Calculated properties

compound & symmetry & system & method & remark & electron effective mass [m_0] \\
\hline
CsKScInO$_{4}$ & P-1 & - & r2SCAN meta-GGA & - & 0.37 \\
Sr$_{2}$AcReO$_{6}$ & P-1 & - & r2SCAN meta-GGA & - & 1.50 \\
SrDySi$_{4}$N$_{7}$ & P6$_{3}$mc & - & r2SCAN meta-GGA & - & 0.48 \\
SrCaMgSbAs & Cmc2$_{1}$ & - & r2SCAN+rVV10 & - & 0.34 \\
C10H12N4O3 & P21 & - & r2SCAN+rVV10 & - & 6.70 \\
Y$_{3}$TaO$_{7}$ & Cmcm & shear strain of +6.75% between the [001] and [100] directions & r2SCAN meta-GGA & - & 0.97 \\
AuCrF$_{6}$ & R-3 & - & r2SCAN+U & - & 14.00 \\
BaPdO$_{3}$ & P6$_{3}$/mmc & - & r2SCAN meta-GGA & - & 1.06 \\
RbKNaSb & P6$_{3}$mc & - & HSE06 hybrid DFT & - & 0.15 \\
La$_{3}$ONSe$_{2}$ & C2/m & - & r2SCAN meta-GGA & - & 0.95 \\
Hf$_{2}$NiRuSb$_{2}$ & I-42d & - & r2SCAN meta-GGA & - & 0.74 \\
Li$_{2}$ZrCl$_{6}$ & R-3 & - & SG4 & doubtful & 3.06 \\